Computed values

hexagonal ZrNi3(10-10)/tetragonal Ga2AsP(100) [zincblende (110)] stack by r²SCAN+rVV10 (remark: this method failed a lab check: work of separation) => W_sep 2.75 J/m²
Ti5Ge4 (space group P4_12_12, #92) by r²SCAN => volume 16.0 Å3/atom
SrCdBi2 (space group I4/mmm), electrons by r²SCAN + SOC (remark: The undoped crystal's own electrons and holes change the coefficient by 10 μV/K or more up to 10²⁰ per cm³ at 300 K, up to 10²⁰ at 600 K and up to 10²¹ at 900 K, and the second set's often at heavier doping and lower temperature too. Those values hang on the overlap, and on giving electrons and holes the same relaxation time. r2SCAN can close a real gap. HSE06 gives these bands no gap) => thermopower at 600 K for a doping level of 1e+18 cm⁻³ -85 μV K⁻¹, thermopower at 600 K for a doping level of 1e+19 cm⁻³ -85 μV K⁻¹, thermopower at 600 K for a doping level of 1e+20 cm⁻³ -85 μV K⁻¹, thermopower at 600 K for a doping level of 1e+21 cm⁻³ -36 μV K⁻¹
Au3SnP7 (space group P2_1/m, #11), Vac(Sn) defect, in the growth that favours it most by r²SCAN with HSE06 band edges (remark: further charges may be stable) => charge-state 0 formation energy (E_F at the VB maximum) 3.23 eV, charge-state -1 formation energy (E_F at the VB maximum) 3.25 eV, charge-state -2 formation energy (E_F at the VB maximum) 3.32 eV, charge-state -3 formation energy (E_F at the VB maximum) 3.49 eV, charge-state -4 formation energy (E_F at the VB maximum) 3.88 eV